DFT results

hafnium (Hf) (R$\bar{3}$m) by r2SCAN → resistivity–mean free path product along the worst axis 13.6 ×10⁻¹⁶ Ω m²
Hf$_{2}$Nb$_{2}$Rh (I4/mmm) by r2SCAN → resistivity–mean free path product along the worst axis 22.7 ×10⁻¹⁶ Ω m²
AgTeY$_{2}$ (Cmcm) by r2SCAN+rVV10 → resistivity–mean free path product along the worst axis 68.0 ×10⁻¹⁶ Ω m²
La$_{2}$NiSi (R3m) by r2SCAN → resistivity–mean free path product along the worst axis 252 ×10⁻¹⁶ Ω m², spin polarization of the current 2 %
AuBaPdZn (R3m) by r2SCAN → resistivity–mean free path product along the worst axis 47.1 ×10⁻¹⁶ Ω m²
Zr4GaSb (P4/mcc) by r2SCAN → resistivity–mean free path product along the worst axis 31.1 ×10⁻¹⁶ Ω m²
LaMg5Ir2 (Immm) by r2SCAN → resistivity–mean free path product along the worst axis 21.9 ×10⁻¹⁶ Ω m²
Al$_{2}$Th (P6/mmm) by r2SCAN → resistivity–mean free path product along the worst axis 68.9 ×10⁻¹⁶ Ω m²